Calculated properties

HfZr2Pd9 (P4/mmm) | r2SCAN meta-GGA | energy above hull 24 meV/atom | cohesive energy 5.39 eV/atom | states at Fermi level 0.26 per eV per atom | unenhanced Sommerfeld coefficient 7.2 mJ/(mol K²) | density 11.47 g/cm³ | formation energy with spin-orbit coupling -0.833 eV/atom
HfGe2O6 (C2/c) | r2SCAN meta-GGA | isochoric heat capacity (50 K) 29.7 J/(mol K) | isochoric heat capacity (100 K) 71.1 J/(mol K) | isochoric heat capacity (200 K) 128.7 J/(mol K) | isochoric heat capacity (298 K) 162.0 J/(mol K) | isochoric heat capacity (600 K) 202.5 J/(mol K) | isochoric heat capacity (1000 K) 216.0 J/(mol K)
Sc3Zr (P4/mmm) | PET-OMAD-S (machine-learned potential) | lowest optical phonon at the zone centre (negative if imaginary) 108.9 cm⁻¹ | mean linear thermal expansion coefficient at 300 K 17.59 10⁻⁶/K | mean Grüneisen parameter at 300 K 1.758 | heat capacity at constant pressure at 300 K 98.52 J/(mol K) | entropy at 298.15 K 146.24 J/(mol K)
amorphous Zr56Ti33Si11 | r2SCAN meta-GGA (remark: a learned potential made the glass) | vibrational entropy at 300 K 4.14 k_B per atom | zero-point energy 31.0 meV/atom
Mg3 N4 Tc1 (Pmn2_1) | r2SCAN meta-GGA | energy above hull 3 meV/atom | cohesive energy 4.54 eV/atom | states at Fermi level 0.30 per eV per atom | unenhanced Sommerfeld coefficient 5.68 mJ/(mol K²) | density 3.69 g/cm³
C3H5Cl3MnN2 (C2/c) | r2SCAN+rVV10 | vibrational entropy (50 K) 34 J/(mol K) | vibrational entropy (100 K) 91 J/(mol K) | vibrational entropy (200 K) 179 J/(mol K) | vibrational entropy (298 K) 242 J/(mol K) | vibrational entropy (600 K) 389 J/(mol K) | vibrational entropy (1000 K) 525 J/(mol K)
Hf1 Pt9 Zr2 (P4/mmm) | r2SCAN meta-GGA | energy above hull 11 meV/atom | cohesive energy 6.86 eV/atom | states at Fermi level 0.08 per eV per atom | unenhanced Sommerfeld coefficient 2.2 mJ/(mol K²) | density 18.07 g/cm³ | formation energy with spin-orbit coupling -1.090 eV/atom
Ag4 Al1 Mg2 Sr1 (R-3m) | r2SCAN meta-GGA | energy above hull 99 meV/atom | cohesive energy 2.69 eV/atom | states at Fermi level 0.41 per eV per atom | unenhanced Sommerfeld coefficient 7.76 mJ/(mol K²) | density 5.73 g/cm³
Ir1 Ni1 W2 (P4/mmm) | DFT (PBEsol) | lowest optical phonon at the zone centre (negative if imaginary) 111.3 cm⁻¹ | mean linear thermal expansion coefficient at 300 K 6.701 10⁻⁶/K | mean Grüneisen parameter at 300 K 2.203 | heat capacity at constant pressure at 300 K 98.84 J/(mol K) | entropy at 298.15 K 141.08 J/(mol K)
triplite (manganese(II) phosphate fluoride) (Mn2(PO4)F) | r2SCAN+U | vibrational entropy (50 K) 10.4 J/(mol K) | vibrational entropy (100 K) 41.6 J/(mol K) | vibrational entropy (200 K) 106.4 J/(mol K) | vibrational entropy (298 K) 159.2 J/(mol K) | vibrational entropy (600 K) 272.8 J/(mol K) | vibrational entropy (1000 K) 368.0 J/(mol K)
Ni3 Pd12 Zn1 (P4/mmm) | r2SCAN meta-GGA | energy above hull 49 meV/atom | cohesive energy 4.10 eV/atom | states at Fermi level 1.20 per eV per atom | unenhanced Sommerfeld coefficient 45.3 mJ/(mol K²) | density 11.14 g/cm³
Bi1 Cu1 S3 Sr1 (P2_1/m) | r2SCAN meta-GGA | isochoric heat capacity (50 K) 55.2 J/(mol K) | isochoric heat capacity (100 K) 102.6 J/(mol K) | isochoric heat capacity (200 K) 133.8 J/(mol K) | isochoric heat capacity (298 K) 142.2 J/(mol K) | isochoric heat capacity (600 K) 147.6 J/(mol K) | isochoric heat capacity (1000 K) 148.8 J/(mol K)
HfNbO4 (I-4m2), at 12 GPa | PBEsol+DMFT | electronic heat capacity coefficient γ 24.780 mJ/(mol K²)
Ir2 Ru1 V3 (P4/mmm) | r2SCAN meta-GGA | energy above hull 86 meV/atom | cohesive energy 6.19 eV/atom | states at Fermi level 0.86 per eV per atom | unenhanced Sommerfeld coefficient 12.18 mJ/(mol K²) | density 12.94 g/cm³ | formation energy with spin-orbit coupling -0.429 eV/atom
Bi3 Nd5 (P6_3/mcm) | r2SCAN+rVV10 (remark: 4f levels left out) | energy above hull 0.0 meV/atom | states at Fermi level 0.81 per eV per atom | unenhanced Sommerfeld coefficient 15.28 mJ/(mol K²) | density 8.86 g/cm³ | formation energy with spin-orbit coupling -0.945 eV/atom
Au1 Ba2 Pd3 Sb4 (P-4m2) | r2SCAN+rVV10 | energy above hull 10 meV/atom | cohesive energy 4.11 eV/atom | states at Fermi level 0.47 per eV per atom | unenhanced Sommerfeld coefficient 11.0 mJ/(mol K²) | density 8.63 g/cm³ | formation energy with spin-orbit coupling -0.829 eV/atom
Ca2 Mg9 Sr1 (R-3m) | r2SCAN meta-GGA | energy above hull 8 meV/atom | cohesive energy 1.87 eV/atom | states at Fermi level 0.61 per eV per atom | unenhanced Sommerfeld coefficient 17.4 mJ/(mol K²) | density 1.91 g/cm³
Ni3 Pt1 (Cmmm) | r2SCAN meta-GGA | energy above hull 13 meV/atom | cohesive energy 4.99 eV/atom | states at Fermi level 1.22 per eV per atom | unenhanced Sommerfeld coefficient 11.48 mJ/(mol K²) | density 12.97 g/cm³ | formation energy with spin-orbit coupling -0.073 eV/atom
C1 Nb2 Se2 (R-3m), initial symmetry R-3m | PBEsol+DMFT | electronic heat capacity coefficient γ 2.845 mJ/(mol K²)
Ga2 I6 Zr1 (R-3) | r2SCAN+rVV10 | vibrational entropy (50 K) 109.8 J/(mol K) | vibrational entropy (100 K) 228.6 J/(mol K) | vibrational entropy (200 K) 372.6 J/(mol K) | vibrational entropy (298 K) 459.9 J/(mol K) | vibrational entropy (600 K) 615.6 J/(mol K) | vibrational entropy (1000 K) 729.9 J/(mol K)
Sc12Mn5C15 (P-62m) | r2SCAN meta-GGA | energy above hull 72 meV/atom | cohesive energy 6.05 eV/atom | states at Fermi level 0.38 per eV per atom | unenhanced Sommerfeld coefficient 28.8 mJ/(mol K²) | density 4.04 g/cm³
Ag3 Mg1 Sc5 (P6_3/mcm) | r2SCAN meta-GGA | energy above hull 63 meV/atom | cohesive energy 3.52 eV/atom | states at Fermi level 1.18 per eV per atom | unenhanced Sommerfeld coefficient 25.02 mJ/(mol K²) | density 4.98 g/cm³
Ba1 La2 Mn6 Si6 (I4/mmm) | r2SCAN meta-GGA | energy above hull 11 meV/atom | cohesive energy 4.37 eV/atom | states at Fermi level 0.38 per eV per atom | unenhanced Sommerfeld coefficient 13.7 mJ/(mol K²) | density 5.18 g/cm³
Mg2 Mn1 Se3 (Imm2) | r2SCAN+rVV10 | isochoric heat capacity (50 K) 46.2 J/(mol K) | isochoric heat capacity (100 K) 89.4 J/(mol K) | isochoric heat capacity (200 K) 127.2 J/(mol K) | isochoric heat capacity (298 K) 138.6 J/(mol K) | isochoric heat capacity (600 K) 147.0 J/(mol K) | isochoric heat capacity (1000 K) 148.8 J/(mol K)
Al2 Li5 Zn2 (P-3m1) | r2SCAN meta-GGA | energy above hull 2 meV/atom | cohesive energy 2.21 eV/atom | states at Fermi level 0.26 per eV per atom | unenhanced Sommerfeld coefficient 5.58 mJ/(mol K²) | density 2.68 g/cm³
As2 Cr1 Mo1 (Pmc2_1), external pressure of 12 GPa | PBEsol+DMFT | electronic heat capacity coefficient γ 11.232 mJ/(mol K²)
Hf1 Mn12 (C2) | r2SCAN meta-GGA | energy above hull 70 meV/atom | cohesive energy 3.44 eV/atom | states at Fermi level 0.53 per eV per atom | unenhanced Sommerfeld coefficient 16.2 mJ/(mol K²) | density 7.25 g/cm³ | formation energy with spin-orbit coupling 0.026 eV/atom
F2 O4 V3 (P-1) | r2SCAN+U | energy above hull 12 meV/atom | states at Fermi level 0.03 per eV per atom | unenhanced Sommerfeld coefficient 0.63 mJ/(mol K²) | density 4.45 g/cm³
CaMgAgGa (F-43m) | r2SCAN meta-GGA | energy above hull 86 meV/atom | cohesive energy 2.67 eV/atom | states at Fermi level 0.47 per eV per atom | unenhanced Sommerfeld coefficient 4.44 mJ/(mol K²) | density 4.75 g/cm³
Co1 Hf1 Zr1 (Ima2) | r2SCAN meta-GGA | energy above hull 90 meV/atom | cohesive energy 5.78 eV/atom | states at Fermi level 0.76 per eV per atom | unenhanced Sommerfeld coefficient 5.37 mJ/(mol K²) | density 9.95 g/cm³ | formation energy with spin-orbit coupling -0.191 eV/atom
Fe2 K1 Se3 (Cmcm), (110) face, film 6.9 angstroms in thickness | PBEsol+DMFT | electronic heat capacity coefficient γ 23.370 mJ/(mol K²)
Li1 S4 Sc1 Zn2 (P3m1) | PET-MAD, by thermodynamic integration | melting point by a universal potential 1307 K | heat of fusion by a universal potential 114.4 kJ/mol | change of volume on melting by a universal potential 7.9 %